## CdSrAsF (No. 129)
HSE06 with spin-orbit coupling where it matters, at 300 K results
valence-band DOS effective mass md* from HSE06: 1.18 m_e